First-principles data

r2SCAN meta-GGA predicts that PrAgPb in P63mc has a unit cell volume (6 atoms) of 160.5 Å³.
r2SCAN meta-GGA predicts that the Y-Au-Sn compound Y₂Au₂Sn in #136 has a volume of the unit cell (20 atoms) of 467.0 Å³.
r2SCAN meta-GGA predicts that the Mg-Hf-Ti-Ag compound MgHfTiAg in #35 has a unit cell volume (8 atoms) of 154.5 Å³.
GGA-PBEsol predicts that the Mg-Pb compound MgPb₃ in #221 has a volume of the conventional unit cell of 111.1 Å³ and a number of formula units Z of 1.
r2SCAN meta-GGA predicts that molybdenum trioxide in #26 has a cell volume of 218.6 Å³ and a number of formula units Z of 4.
GGA-PBEsol gives dimolybdenum nitride in #136 a unit cell volume of 72.97 Å³ and a number of formula units Z of 2.
MACE-MPA-0 (machine-learned potential) predicts that GeSb₂Se₄ in #119 has a volume of the unit cell of 371.1 Å³ and a number of formula units Z of 2.
r2SCAN+D3(BJ) predicts that Sb₃AsSe₈ in #8 has a conventional cell volume of 641.9 Å³, a number of atoms in the cell of 24 and a volume per atom of 26.74 Å³.
GGA-PBEsol predicts that Heusler SnMnNi₂ in #225 has a unit cell volume (16 atoms) of 211.7 Å³.
r2SCAN meta-GGA predicts that BaSrPb2O6 in P21/m has a volume of the conventional unit cell (20 atoms) of 306.6 Å³.
PBE+D3(BJ) gives GaIn₃Se₂S₂ in #156 a volume of the unit cell of 211.9 Å³, a number of formula units Z of 1 and a volume per atom of 26.49 Å³.
revPBE predicts that lanthanum lutetium oxide in #156 has a cell volume of 74.77 Å³ and a number of formula units Z of 1.
DFT-LDA predicts that the Cr-Ir compound CrIr₂ in #12 has a volume of the unit cell (12 atoms) of 154.6 Å³.
r2SCANh gives In₂WO₆ (indium tungsten oxide) in #150 a conventional cell volume of 328.3 Å³, a number of atoms in the cell of 27 and a volume per atom of 12.16 Å³.
HSEsol predicts that LaAu2Sn2 in I4/mmm has a conventional cell volume (Z = 2) of 237.3 Å³.
r2SCAN+rVV10 gives CdTeO4 in P2/c a conventional cell volume (Z = 2) of 151.3 Å³.
PBE+D3(BJ) gives InBAlAs₃ in #8 a unit cell volume of 252.5 Å³ and a number of formula units Z of 2.
GGA-PBEsol predicts that the La-Ir-Zn compound LaIrZn in #74 has a volume of the unit cell of 223.8 Å³, a number of atoms in the cell of 12 and a volume per atom of 18.65 Å³.
PET-MAD-S 1.6 (machine-learned potential) predicts that the Mg-Sc-Au compound MgScAu₂ in #225 has a unit cell volume (16 atoms) of 297.5 Å³.
SevenNet-0 (machine-learned potential) predicts that the Ba-Mg-Ga compound Ba₂Mg₃Ga in #166 has a volume of the unit cell (hexagonal axes, 18 atoms) of 558.1 Å³.
GGA-PBEsol gives germanium ditelluride in #60 a conventional cell volume of 344.3 Å³ and a number of formula units Z of 4.
CHGNet 0.3.0+D3(BJ) (machine-learned potential) predicts that HfZrW₂O₁₀ (hafnium zirconium tungsten oxide) in #1 has a unit cell volume of 176.4 Å³, a number of formula units Z of 1 and a volume per atom of 12.60 Å³.
r2SCAN+rVV10 predicts that HfZrSnO₆ (hafnium zirconium tin oxide) in #102 has a unit cell volume (18 atoms) of 224.1 Å³ and a volume per atom of 12.45 Å³.
PET-OMat-S (machine-learned potential) gives CsRbLi₂I₄ (cesium rubidium lithium iodide) in #44 a unit cell volume of 685.2 Å³ and a number of formula units Z of 2.